## Rh2O3 in R-3c
vdW-DF3-opt2 results
calculated band gap: 0.6 eV
measured: band gap = 1.4 eV (I)

## Ba2Zn2Sb2O in #194
HSE06 with spin–orbit coupling results
undoped Seebeck coefficient at 600 K: -42 uV/K
undoped Seebeck coefficient at 900 K: -95 uV/K

## La2Ni16Al in R3m
DFT (r2SCAN) results
electronic density of states at the Fermi level N(EF): 0.97 per eV per atom

## K4BiH in Cmcm
r2SCAN shifted to the HSE06 gap with spin–orbit coupling results
n∞: 2.57
high-frequency dielectric constant: 6.63
refractive index n (λ = 589 nm): 2.41
double refraction at long wavelengths: 0.124
birefringence at 589 nm: 0.410
optical absorption edge at 1 μm⁻¹ (direct transitions only): 1.19 eV

## Ca3Ni4Ge2 in #12
DFT (r2SCAN) results
absorptive part of the interband relative permittivity at 0.5 eV: 33
absorptive part of the interband relative permittivity at 0.75 eV: 38
absorptive part of the interband relative permittivity at 1 eV: 28
absorptive part of the interband relative permittivity at 1.25 eV: 20
absorptive part of the interband relative permittivity at 1.5 eV: 16
absorptive part of the interband relative permittivity at 2 eV: 12

## ordered Zr0.8Ti0.2Rh in #123
DFT (r2SCAN) results
unscreened Drude plasma frequency ħω_p: 4.87 eV
minimum unscreened ħω_p over polarizations: 4.45 eV
lowest plasmon frequency: 11.48 eV
localized surface plasmon resonance quality factor −ε1/ε2 at 633 nm: 0.11
solar absorptance of an opaque sample: 40 %
T_vis of a 10 nm film: 31 %

## CuInSi2O6 in R3, +1% biaxial strain in the (0001) plane
hybrid DFT (HSE06) results
a: 4.844 Å
cell length c: 14.54 Å
density: 5.572 g/cc
average nearest-neighbor distance: 1.837 Å
shortest center-to-vertex distance in the Si coordination polyhedron: 1.777 Å
distance from Si to its farthest first-shell neighbor: 1.829 Å

## Ti3Ir2Sn3 in #189
DFT (r2SCAN) results
cell volume per atom: 18 Å³/atom

## ReCrB2 in #38
DFT (r2SCAN) results
minimum optical phonon frequency ω_min at the Γ point (imaginary modes negative): 193.0 cm⁻¹

## Ca2Ir2Zn3Sn in Cm
DFT (r2SCAN) results
modulus of elasticity in shear: 26.1 GPa
Young's modulus: 68.6 GPa
Poisson ratio (ν): 0.31
density: 8.08 g/cc
incompressibility K: 58.4 GPa
universal anisotropy index A^U: 1.2

## Ti3Mn in #71
DFT (r2SCAN) results
minimum optical phonon frequency ω_min at the Γ point (imaginary modes negative): 86.44 cm⁻¹

## ScAl3(BO3)4 in #155
r2SCAN+rVV10 results
modulus of elasticity in shear: 102 GPa
Young's modulus: 264 GPa

## YRuSi in #62, neutral v_Y center, Y-rich growth conditions
DFT (r2SCAN) results
unrelaxed formation energy E_f: 3.82 eV
change in net magnetisation: 0.0 Bohr magnetons

## SnHgS2 in #164
rev-vdW-DF2 results
bulk modulus B0: 25 GPa

## TaWCo8Cu2 in #115, superlattice with 1/1 periodicity
DFT-PBEsol results
N(E) within ~0.4 eV of EF: 1.418 states/eV per atom

## Sr3Cu2Ge4 in C2/m
DFT (r2SCAN) results
Cu 3d electron count per atom (filled states): 9.8
mean energy of the filled copper 3d states measured from the Fermi level: -3.09 eV
Ge 4s electron count per atom (filled states): 1.5
mean energy of the filled germanium 4s states measured from the Fermi level: -8.42 eV
Ge 4p electron count per atom (filled states): 3.5
mean energy of the filled germanium 4p states measured from the Fermi level: -2.30 eV

## MgAg2Cu in #225, (110)-oriented surface, 11.1 Å thick
hybrid DFT (HSE06) results
calculated band gap: 0.0 eV

## La3Mn4CmO12 in #6
hybrid DFT (HSE06) results
calculated band gap: 0.7 eV

## BaTaAs2 in #194
SevenNet-l3i5 (machine-learned potential) results
GH: 26.03 GPa
polycrystalline Young's modulus (Hill): 69.01 GPa
elastic constant C11: 82.94 GPa
elastic constant C12: 46.00 GPa
elastic constant C13: 60.71 GPa
elastic constant C33: 109.9 GPa

## ScAuGaAl in Pmmm
DFT (r2SCAN) results
reflectance at 450 nm: 57 %
reflectance at 550 nm: 57 %
reflectance at 633 nm: 58 %
reflectance at 650 nm: 59 %

## InGaTe3 in #14
r2SCAN+rVV10 results
effective hole mass along a direction tilted 9° from the normal to the b–c plane: 0.36 mₑ
hole effective mass mh* at 9° from [001]: 1.4 mₑ
hole mass along the b-axis: 1.5 mₑ

## glassy Si0.74Ba0.26O0.65N0.73
r2SCAN+rVV10 results
remark: a learned potential made the glass
density: 3.641 g/cc
Young's modulus: 91.113 GPa
average coordination number of the cations: 4.818
bond length (mean): 2.152 Å
energy of formation: -2.035 eV atom⁻¹

## LaSH in #194
DFT-PBEsol results
formation enthalpy: -1.7 eV atom⁻¹

## C30H28N2O4S4 in #2
r2SCAN+rVV10 results
me* at 20° from b: 1.5 mₑ
mn* at 20° to the bc-plane normal: 4.2 mₑ

## Cu8Al in #139
DFT (r2SCAN) results
magnetic moment: 0.0 μB per atom

## KVCl6 in #216, uniaxial strain ∥ [111]: +1%
DFT-PBEsol results
strain-induced change in total energy: 0.028 meV/atom
uniaxial stress σ (positive in tension): 0.113 GPa

## BiO(IO3) in #29
r2SCAN and r2SCAN+rVV10 results
remark: signs depend on the cell's orientation
electronic contribution to the Pockels coefficient r33: 1.40 pm/V
electronic contribution to the Pockels coefficient r13: 1.49 pm/V
electronic contribution to the Pockels coefficient r51: 1.49 pm/V
electronic contribution to the Pockels coefficient r42: -0.36 pm/V
electronic contribution to the Pockels coefficient r23: -0.40 pm/V

## Co2Ni2IrAl5 in #10
SevenNet-l3i5 (machine-learned potential) results
bulk modulus B0: 184 GPa

## Ba2Mo2N5 in C2/m
DFT (r2SCAN) results
Ba 5p electron count per atom (filled states): 5.9
mean energy of the filled barium 5p states measured from the Fermi level: -13.82 eV
Mo 4d electron count per atom (filled states): 3.9
mean energy of the filled molybdenum 4d states measured from the Fermi level: -5.09 eV
N 2p electron count per atom (filled states): 4.1
mean energy of the filled nitrogen 2p states measured from the Fermi level: -4.08 eV

## ZrNi4In in #216, (331)-oriented surface, NSP calculation
DFT-PBEsol results
E_surf: 2.1 J m⁻²

## BaV6O11 in #63
hybrid DFT (HSE06) results
high-frequency dielectric constant: 6.57
optical refractive index: 2.56
refractive index anisotropy (Δn): 0.345
normal-incidence reflectance below the band gap: 0.192
electronic polarisability: 30.4 Å³ per formula unit

## Hf2Ni3Ag in #99
DFT (r2SCAN) results
absorptive part of the interband relative permittivity at 0.5 eV: 39
absorptive part of the interband relative permittivity at 0.75 eV: 27
absorptive part of the interband relative permittivity at 1 eV: 16
absorptive part of the interband relative permittivity at 1.25 eV: 11
absorptive part of the interband relative permittivity at 1.5 eV: 11
absorptive part of the interband relative permittivity at 2 eV: 12